r2SCAN with spin-orbit coupling gives wurtsalt ZnZrN2 a r2SCAN Rashba fraction of the CBM spin texture of 77 %, a fraction of the CBM spin texture along a single axis (r2SCAN) of 88 %, an overall single-axis fraction of the CBM spin texture (r2SCAN) of 37 % and a valley splitting at the valence band maximum (r2SCAN) of 0.000 meV.